Compound	Space group	Theory	Result
VSnSe2	P-6m2, No. 187	r2SCAN meta-GGA	states at Fermi level with spin-orbit coupling 0.35 per eV per atom
AuSbTe	P3m1	r²SCAN+rVV10	states at Fermi level with spin-orbit coupling 0.38 per eV per atom
Ta3AlS6	P63/mcm, No. 193	r2SCAN meta-GGA	states at Fermi level with spin-orbit coupling 0.03 per eV per atom; cohesive energy with spin-orbit coupling 5.62 eV/atom
Y5PtAu2	Pbam	r2SCAN meta-GGA	states at Fermi level with spin-orbit coupling 0.81 per eV per atom
NiY4Te	Pnma, No. 62	r2SCAN meta-GGA	states at Fermi level with spin-orbit coupling 0.59 per eV per atom
Zr2PdTe4	C2/m, No. 12	r²SCAN+rVV10	states at Fermi level with spin-orbit coupling 0.26 per eV per atom
Mg4Ni5Sn6	R3m	r2SCAN meta-GGA	states at Fermi level with spin-orbit coupling 0.46 per eV per atom
PdPaSi	P3m1, No. 156	r2SCAN meta-GGA	states at Fermi level with spin-orbit coupling 1.01 per eV per atom
AlZn2Au7	C2/c, No. 15	r2SCAN meta-GGA	states at Fermi level with spin-orbit coupling 0.25 per eV per atom
Sc9HfAl2	P4/mmm	r2SCAN meta-GGA	states at Fermi level with spin-orbit coupling 0.91 per eV per atom; cohesive energy with spin-orbit coupling 4.24 eV/atom
Sc4Mg2Hf	Cmmm	r2SCAN meta-GGA	states at Fermi level with spin-orbit coupling 0.85 per eV per atom; cohesive energy with spin-orbit coupling 3.56 eV/atom
BiZnAu4	P4/mmm, No. 123	r2SCAN meta-GGA	states at Fermi level with spin-orbit coupling 0.30 per eV per atom
AgPt3Ba6	P21/m, No. 11	r2SCAN meta-GGA	states at Fermi level with spin-orbit coupling 0.64 per eV per atom
SnY4Sb2Se	P2/m, No. 10	r²SCAN+rVV10	states at Fermi level with spin-orbit coupling 0.14 per eV per atom
Sn4Pt3PdCa2	P-4m2, No. 115	r2SCAN meta-GGA	states at Fermi level with spin-orbit coupling 0.42 per eV per atom
Y3TeO7	Cmcm, No. 63	r2SCAN meta-GGA	states at Fermi level with spin-orbit coupling 0.15 per eV per atom